Calculated properties

Formula  Symmetry  Theory  Result
CsLiPbCl4  P21/m, no. 11  r²SCAN+rVV10  volume of the conventional unit cell 395.4 Å³; number of formula units Z 2
MnPd9Zn2  P4/mmm, no. 123  r2SCAN meta-GGA  volume of the conventional unit cell (12 atoms) 175.4 Å³; volume per atom 14.62 Å³
Mg3ZrTi2N6  C2/m, no. 12  HSE06 hybrid DFT  volume of the conventional unit cell 246.3 Å³; number of atoms in the cell 24; volume per atom 10.26 Å³
AgIn  Imma, no. 74  DFT (PBEsol)  volume of the conventional unit cell 162.2 Å³; number of formula units Z 4
BaSrSi4  I-4m2  DFT (PBEsol)  volume of the conventional unit cell 281.5 Å³; number of formula units Z 2; volume per atom 23.46 Å³
Au2AgCu  Immm, no. 71  HSE06 hybrid DFT  volume of the conventional unit cell (8 atoms) 130.0 Å³
PbAs  P63/mmc, no. 194  DFT-LDA  volume of the conventional unit cell (4 atoms) 101.4 Å³; volume per atom 25.36 Å³
CaAg6O8  Pm-3  r2SCAN meta-GGA  volume of the conventional unit cell 203.4 Å³; number of formula units Z 1